Calculations on LaAu2 in Imma with SevenNet-l3i5 (machine-learned potential) yield a unit cell volume of 293.5 Å³, a number of atoms in the cell of 12 and a volume per atom of 24.46 Å³.

Calculations on In3BP4 in Amm2 with MACE-MPA-0 (machine-learned potential) yield a unit cell volume (16 atoms) of 360.5 Å³.

Calculations on RuCoAl2 in Fm-3m with DFT-r2SCAN yield a unit cell volume of 197.2 Å³ and a number of formula units Z of 4.

Calculations on Sr4BiTeSBr in I-4m2 with MACE-MPA-0 (machine-learned potential) yield a volume of the unit cell (Z = 2) of 560.8 Å³.

Calculations on AuCu3-type YIn3 in Pm-3m with DFT-PBE yield a unit-cell volume of 99.80 Å³ and a number of atoms in the cell of 4.

With DFT-r2SCAN, we obtain for ZrIrCuGa in F-43m a conventional cell volume (Z = 4) of 248.7 Å³ and a volume per atom of 15.55 Å³.

With DFT-PBEsol, we obtain for MgHgO2 in R-3m a volume of the conventional unit cell (hexagonal axes) of 159.5 Å³ and a number of formula units Z of 3.

Calculations on HfSn2NbS8 in C2/m with DFT-r2SCAN yield a unit cell volume of 561.0 Å³, a number of atoms in the cell of 24 and a volume per atom of 23.37 Å³.